Computed values

UZr3Tc4 [Pmmm] | r2SCAN | total spin moment 0.00 μB/formula unit
Li2Sr2GaAlN4 [P-1] | r2SCAN | net moment m per formula unit 0.00 Bohr magnetons